Task: estimate the GGA-PBEsol result for monoclinic Mn2Fe2Pt4Ni5 intermetallic in Cm.
Answer: net magnetic moment μ 1.3 μB per atom

Task: estimate the r²SCAN result for trigonal Cu3ScO6 (copper scandium oxide) in P-3m1.
Answer: net magnetic moment μ 0.0 μB per atom

Task: estimate the r²SCAN result for Ti16CrAl15 in P4/mmm.
Answer: net magnetic moment μ 0.1 μB per atom

Q: What does r2SCAN+rVV10 give for a (001)-oriented surface of tetragonal CrBr2 (chromium dibromide) in P4_2/mnm (9.4 Å thick film)?
A: The net magnetic moment μ is 1.3 μB per atom.

Task: estimate the r²SCAN result for orthorhombic AuHfO3 (gold hafnium oxide) in Pmmm.
Answer: net magnetic moment μ 0.0 μB per atom

Task: estimate the r²SCAN result for L21 GdAg2In.
Answer: net magnetic moment μ 0.0 μB per atom

Task: estimate the HSE result for Ni2Pd2Cu in Cmcm (remark: doubtful: the cell isn't fully relaxed).
Answer: net magnetic moment μ 0.4 μB per atom

Q: What does r²SCAN give for monoclinic Ba2CdPuO6 (barium cadmium plutonium oxide) in P2_1/c?
A: The net magnetic moment μ is 0.0 μB per atom.

Q: What does r²SCAN give for tetragonal Sc2CoPd intermetallic in P4/mmm?
A: The net magnetic moment μ is 0.2 μB per atom.

Q: What does r²SCAN give for zincblende gallium(III) phosphide in F-43m?
A: The net magnetic moment μ is 0.0 μB per atom.

Task: estimate the r2SCAN+U+rVV10 result for monoclinic CsPbCoCl5 (cesium lead cobalt chloride) in C2/c.
Answer: net magnetic moment μ 0.0 μB per atom

Task: estimate the vdW-DF-cx+SOC result for monoclinic TiMoS3Se in Cm (at the lattice parameters of TiZrS3Se).
Answer: net magnetic moment μ 0.3 μB per atom

Q: What does r2SCAN+rVV10 give for orthorhombic PbBiO2Cl in Cmcm?
A: The net magnetic moment μ is 0.0 μB per atom.

Task: estimate the r2SCAN+U result for trigonal NiZrTeO6 in P-31c.
Answer: net magnetic moment μ 0.0 μB per atom

Q: What does r2SCAN+rVV10 give for monoclinic Rb2CeThSe4 (rubidium cerium thorium selenide) in P2/m?
A: The net magnetic moment μ is 0.0 μB per atom.

Task: estimate the r²SCAN result for orthorhombic Pu3B2N4 in Immm.
Answer: net magnetic moment μ 0.0 μB per atom